Calculated properties

Mg₂Pd₈Se in Immm was studied in DFT (r2SCAN), where its CIE 1976 lightness equals 80, its color coordinate a* equals -2, its CIELAB yellow-blue coordinate b* equals 4 and its chroma in the CIE L*a*b* colour space equals 4.

CaPt2Si2 in P4/nmm was studied in DFT (r2SCAN), where its CIE 1976 lightness equals 81, its color coordinate a* equals -3, its CIELAB yellow-blue coordinate b* equals 12 and its chroma in the CIE L*a*b* colour space equals 13.

Fe₄Co in I4/m was studied in DFT (r2SCAN), where its CIE 1976 lightness equals 77, its color coordinate a* equals 1, its CIELAB yellow-blue coordinate b* equals 1 and its chroma in the CIE L*a*b* colour space equals 2.

Within DFT (r2SCAN), SrIr₆Si₄ in P-6m2 is found to have a CIE 1976 lightness of 76, a color coordinate a* of 0.00, a CIELAB yellow-blue coordinate b* of 3 and a chroma in the CIE L*a*b* colour space of 3.

Within DFT (r2SCAN), RhInGe in P-62m is found to have a CIE 1976 lightness of 77, a color coordinate a* of 4, a CIELAB yellow-blue coordinate b* of 3 and a chroma in the CIE L*a*b* colour space of 5.

Within DFT (r2SCAN), MnSnSb in Fmmm is found to have a CIE 1976 lightness of 84, a color coordinate a* of 2, a CIELAB yellow-blue coordinate b* of 2 and a chroma in the CIE L*a*b* colour space of 3.

Within DFT (r2SCAN), ScMg₂Zr₄ in Cmmm is found to have a CIE 1976 lightness of 81, a color coordinate a* of 0.00, a CIELAB yellow-blue coordinate b* of 0.00 and a chroma in the CIE L*a*b* colour space of 0.00.

ScCoB in Pnma was studied in DFT (r2SCAN), where its CIE 1976 lightness equals 77, its color coordinate a* equals 2, its CIELAB yellow-blue coordinate b* equals 1 and its chroma in the CIE L*a*b* colour space equals 2.

Within DFT (r2SCAN), CaAcZnGa in F-43m is found to have a CIE 1976 lightness of 84, a color coordinate a* of -1, a CIELAB yellow-blue coordinate b* of -5 and a chroma in the CIE L*a*b* colour space of 5.

La₆SiAs₂S₃ in C2/m was studied in r2SCAN+rVV10, where its CIE 1976 lightness equals 58, its color coordinate a* equals -2, its CIELAB yellow-blue coordinate b* equals -5 and its chroma in the CIE L*a*b* colour space equals 6.

NaHg₆Tl in P4/mmm was studied in DFT (r2SCAN), where its CIE 1976 lightness equals 77, its color coordinate a* equals -2, its CIELAB yellow-blue coordinate b* equals -11 and its chroma in the CIE L*a*b* colour space equals 11.

Within DFT (r2SCAN), V₂MnRh₃ in Cmmm is found to have a CIE 1976 lightness of 84, a color coordinate a* of 0.00, a CIELAB yellow-blue coordinate b* of 1 and a chroma in the CIE L*a*b* colour space of 1.

AcSbS in P4/nmm was studied in r2SCAN+rVV10, where its CIE 1976 lightness equals 68, its color coordinate a* equals 10, its CIELAB yellow-blue coordinate b* equals 12 and its chroma in the CIE L*a*b* colour space equals 16.

Within r2SCAN+rVV10, CaLa₂Bi₂ in P4/mbm is found to have a CIE 1976 lightness of 69, a color coordinate a* of 0.00, a CIELAB yellow-blue coordinate b* of -2 and a chroma in the CIE L*a*b* colour space of 2.

Within DFT (r2SCAN), Sr₂MgPd₃As₄ in P-4m2 is found to have a CIE 1976 lightness of 63, a color coordinate a* of 17, a CIELAB yellow-blue coordinate b* of 7 and a chroma in the CIE L*a*b* colour space of 18.

Ta₂WRh in P4/mmm was studied in DFT (r2SCAN), where its CIE 1976 lightness equals 83, its color coordinate a* equals 0.00, its CIELAB yellow-blue coordinate b* equals 5 and its chroma in the CIE L*a*b* colour space equals 5.